Simulation summary

[r²SCAN+D3] TiTe5 (Cmcm): magnetic moment per formula unit = 0.00 μB
[DFT (r2SCAN)] PtBeSi3 (P3m1): magnetic moment per formula unit = 0.00 μB